Calculated properties

* ZnTiO3 (space group R-3c): DFT-r2SCAN shear modulus 103 GPa, Young's modulus 266 GPa, Poisson ratio 0.30, density 5.23 g/cm³, hydrostatic bulk modulus 215 GPa, universal anisotropy index 0.24; vs observed: ZnTiO3 (R-3): density = 5.12 g/cm³ (298 K)
* orthorhombic ordered ScSe0.2S0.8 (space group No. 71): DFT-r2SCAN shear modulus 56.4 GPa, Young's modulus 143 GPa, Poisson ratio 0.27, density 3.94 g/cm³, hydrostatic bulk modulus 102 GPa, universal anisotropy index 1.5
* Mn4Rh3Pd2Cd3 (space group P4/mmm): DFT-r2SCAN shear modulus 34 GPa, Young's modulus 92 GPa
* tetragonal CoGa4Al (space group No. 140): DFT-r2SCAN shear modulus 42.6 GPa, Young's modulus 112 GPa, Poisson ratio 0.32, density 6.58 g/cm³, hydrostatic bulk modulus 98.8 GPa, universal anisotropy index 0.70